Simulation summary

formula; space group; theory; optical anisotropy Δn; refractive index; measured
CdGa18P18S; P1; r2SCANh, of the electrons alone, at long wavelengths; 0.008; 2.959; -
Ag2 Ge1 Hg1 S1 Te3; #8; r2SCAN, of the electrons alone, at long wavelengths; 0.661; 3.467; -
RaHfO3; Pm-3m; r2SCAN, of the electrons alone, at long wavelengths; 0.000; 2.098; -
cubic pyrochlore yttrium pyrogermanate; -; r2SCAN+U, of the electrons alone, at long wavelengths; 0.000; 2.020; Y2Ge2O7 (P41212): refractive index 1.84
B2 Mg2 O7 Sr2; #166; r2SCAN, of the electrons alone, at long wavelengths; 0.119; 1.605; -
CsBaHfNbO6; F-43m; r2SCAN, of the electrons alone, at long wavelengths; 0.000; 2.242; -
La4Ti3O12; R-3; r2SCAN, of the electrons alone, at long wavelengths; 0.153; 2.344; -
Al1 O5 Sc1 Ti1; #62; r2SCAN, of the electrons alone, at long wavelengths; 0.018; 2.030; -